DFT results

- CuBS2(103)/RuAl2(111): r2SCAN+rVV10 work of separation 1.49 J/m², shortest distance across 2.45 Å, interface dipole 0.13 eV
- cubic barium platinum germanide (BaPtGe) (#198): PET-MAD-S 1.6 (machine-learned potential) formation energy -1.03 eV/atom
- orthorhombic rhodium hafnium silicide (Rh2HfSi) (#63): r²SCAN mean interband ε2 from 800 to 2500 nm 24
- Ti5CuSn3 (P63/mcm): r²SCAN mean Bader charge (Ti) 1.11 e, mean Bader charge (Cu) -1.00 e, mean Bader charge (Sn) -1.52 e
- tetragonal Co-Pt-Ni-Al compound CoPtNi3Al3 (#99): HSE06 theoretical band gap 0.00 eV
- monoclinic sodium selenite (Na2SeO3) (#14): r2SCAN shifted to the HSE06 gap refractive index at 589 nm (at 37° from c) 1.63, refractive index at 589 nm (at 35° from a) 1.78, refractive index at 589 nm (along b) 1.79
- monoclinic TlPmSe2O8 (#12): r²SCAN electron mass (along b) 0.57 m_e, electron mass (at 20° from [10−1]) 0.86 m_e, electron mass (at 22° from the normal to the ab plane) 1.6 m_e
- cubic Sc-Ta-Co compound ScTaCo4 (#216): r²SCAN volume 13.1 Å³/atom
- antiperovskite AlCe3C: r²SCAN electrons per atom (filled shells, Ce 5d) 2.2, band centre from the Fermi level (filled shells, Ce 5d) -1.71 eV, electrons per atom (filled shells, Ce 4f) 1.1, band centre from the Fermi level (filled shells, Ce 4f) -0.53 eV, electrons per atom (filled shells, Al 3p) 2.2, band centre from the Fermi level (filled shells, Al 3p) -1.03 eV
- triclinic copper palladium selenide (CuPdSe2) (#2): r²SCAN states at the Fermi level per eV per atom of its element (Cu 3d) 0.35, states at the Fermi level per eV per atom of its element (Pd 4d) 0.22, states at the Fermi level per eV per atom of its element (Se 4p) 0.55
- TiSiC2 (R3m): PET-OMat-S (machine-learned potential) lowest optical phonon at the zone centre (negative if imaginary) 152.1 cm⁻¹, mean lattice thermal conductivity at 300 K 86.04 W/(m K), lattice thermal conductivity across the c axis at 300 K 101.8 W/(m K), lattice thermal conductivity along the c axis at 300 K 54.40 W/(m K), mean lattice thermal conductivity at 300 K with a single isotope of each element 93.31 W/(m K)
- orthorhombic Co-Rh-Pt compound Co12Rh3Pt (#44): r²SCAN bulk modulus 231 GPa
- trigonal AlSrIO6 (#163): r2SCAN with spin–orbit coupling valence spin splitting 0.00 meV, valence spin splitting coefficient α 0.00 eV Å, conduction spin splitting 0.00 meV, conduction spin splitting coefficient α 0.00 eV Å
- rhombohedral CaSrTeSe (#160), evaluated at temperature T = 600 K: r2SCAN+rVV10 lattice thermal conductivity 2.6 W/(m K), isotopically pure lattice thermal conductivity 2.6 W/(m K), lattice thermal conductivity in 100 nm grains 2.1 W/(m K), lattice thermal diffusivity 2.0 mm²/s, isochoric heat capacity 1.32 MJ/(m³ K), heat capacity weighted anharmonic linewidth percent of frequency 2.7
- rhombohedral barium zirconium selenide (Ba4ZrSe6) (#167): r2SCAN+rVV10 elastic constant (C11) 69.7 GPa, elastic constant (C12) 27.9 GPa, elastic constant (C13) 25.5 GPa, elastic constant (C33) 94.1 GPa, elastic constant (C44) 28.9 GPa, elastic constant (C14) 0.7 GPa
- orthorhombic Sc-Pt-Al compound ScPtAl (#62): r²SCAN reflectance (450 nm) 48 %, reflectance (550 nm) 50 %, reflectance (633 nm) 52 %, reflectance (650 nm) 53 %